Computed values

HoNiCu4 in P-6m2 was studied in DFT (PBEsol) (remark: 4f moments left out), where its magnetic moment equals 0.00 μB per atom. Within r2SCAN+rVV10, VWN3 in R-3 is found to have a magnetic moment of 0.00 μB per atom. Li2Cr3(P2O7)2 in P-1 was studied in r2SCAN+U, where its magnetic moment equals 0.00 μB per atom. Cu$_{3}$Ca$_{2}$ in Cmcm, no. 63 was studied in r2SCAN meta-GGA, where its magnetic moment equals 0.00 μB per atom. Within r2SCAN+U, NaMnCO$_{7}$P in P2$_{1}$, no. 4 is found to have a magnetic moment of 0.00 μB per atom. CoZrAs in Pnma, no. 62 was studied in r2SCAN meta-GGA, where its magnetic moment equals 0.00 μB per atom. Within HSE06 hybrid DFT, NbLi$_{7}$O$_{6}$ in R3, no. 146 is found to have a magnetic moment of 0.00 μB per atom. Within HSE03, Cr$_{2}$Te$_{2}$BrI in Pmm2, no. 25 (in the ferromagnetic phase) is found to have a magnetic moment of 1.02 μB per atom. V$_{3}$SiN in Cmcm, no. 63 was studied in DFT (PBEsol), where its magnetic moment equals 0.00 μB per atom. Within r2SCAN+rVV10, VAgICl$_{6}$ in P1, no. 1 is found to have a magnetic moment of 0.11 μB per atom. MnLaSb$_{2}$ in P4/nmm, no. 129 was studied in LAK, where its magnetic moment equals 0.00 μB per atom. La8PbGe5 in I-4 was studied in r2SCAN meta-GGA, where its magnetic moment equals 0.00 μB per atom.